Nb$_{5}$WCo$_{4}$ (space group No. 123), +1.5% strain applied along the [001] axis by PET-OMat-S (machine-learned potential) (remark: doubtful: it relaxed to a cell whose proportions differ from the given one's by over 8%) => strain energy 1.063 meV/atom, applied uniaxial stress (σ > 0 for tension) 1.513 GPa
TlCrP$_{2}$O$_{7}$ (space group No. 14) by r2SCAN+U => energy offset ΔE to the next same-spin valence band 0.00 eV